Within r²SCAN, LiNiCr4Se8 in F-43m is found to have a m(Ni) of -1.30 μ_B and a m(Cr) of 2.83 μ_B. hexagonal chromium disilicide was studied in OFR2, where its computed minimum direct band gap equals 0.69 eV. When it is measured, the smallest direct gap is 0.67 eV (optical absorption). Within HSE, NiSc2O5 in C2/m is found to have a computed minimum direct band gap of 2.89 eV and a density ρ of 4.51 g/cm^3. Cs2RaBr4 in #122 was studied in r²SCAN+rVV10, where its computed band gap equals 4.75 eV. Within r²SCAN, cesium cadmium phosphate in #4 is found to have a C11 of 30.0 GPa, a C12 of 21.5 GPa, a C13 of 26.4 GPa, a C22 of 69.4 GPa, a C23 of 26.8 GPa and a C33 of 62.7 GPa. Bi incorporated on the Si sublattice in Co3Al3Si in #166 (site fraction 1/4) was studied in GGA-PBEsol, where its ΔE_sub equals 2.73 eV. Mg2GaSn in P4/mmm was studied in r²SCAN, where its Im ε_inter at ħω = 3 eV equals 15 and its Im ε_inter at ħω = 5 eV equals 2.2. GdTeI in #59 was studied in r²SCAN+rVV10, where its electric field gradient (EFG) Vzz at gadolinium nuclei equals 3.10 ×10²¹ V/m², its asymmetry parameter of the electric field gradient at Gd equals 0.12, its abs(CQ) for Gd equals 95.2 MHz, its highest nuclear quadrupole resonance frequency of gadolinium equals 47.7 MHz, its electric field gradient (EFG) Vzz at tellurium nuclei equals 3.49 ×10²¹ V/m² and its asymmetry parameter of the electric field gradient at Te equals 0.06. hexagonal-diamond Ge in P63/mmc (started as lonsdaleite) was studied in HSE, where its computed band gap equals 0.50 eV. Pm-3m KMgF3(100) on P-4m2 AlInP2(100) [zincblende (110)], fit 4 was studied in r²SCAN+rVV10 with HSE06 band edges, where its barrier height for holes going from KMgF3 to AlInP2 equals -4.43 eV and its barrier height for electrons going from AlInP2 to KMgF3 equals 3.18 eV. Within r²SCAN, La3Ga8 in Immm is found to have an average Bader charge of La of 1.44 e and an average Bader charge of Ga of -0.54 e. Valence-band holes in neodymium oxyselenide in #164 was studied in HSE, where its absolute Seebeck coefficient S(T = 300 K) at doping level N = 1e+18 cm⁻³ equals 574 uV/K, its absolute Seebeck coefficient S(T = 300 K) at doping level N = 1e+19 cm⁻³ equals 376 uV/K, its absolute Seebeck coefficient S(T = 300 K) at doping level N = 1e+20 cm⁻³ equals 188 uV/K and its absolute Seebeck coefficient S(T = 300 K) at doping level N = 1e+21 cm⁻³ equals 49 uV/K. Fe4Rh2GaSi in P-4m2 was studied in r²SCAN, where its Im ε_inter at ħω = 0.5 eV equals 38, its Im ε_inter at ħω = 0.75 eV equals 19, its Im ε_inter at ħω = 1 eV equals 18, its Im ε_inter at ħω = 1.25 eV equals 17, its Im ε_inter at ħω = 1.5 eV equals 29 and its Im ε_inter at ħω = 2 eV equals 24. Within r²SCAN, LaIr2In5 in Immm is found to have a DOS at EF with SOC of 0.44 per eV per atom. IrAuSn4 in #123 was studied in GAM, where its formation energy per atom equals -0.10 eV per atom. Within r²SCAN+rVV10, Sc2O2S(0001) on top of BaPdS2(110) is found to have an interface separation energy of 0.43 J/m2, a minimum atom–atom distance between film and substrate of 2.73 Å and a dipole-induced potential shift at the interface of 0.82 eV.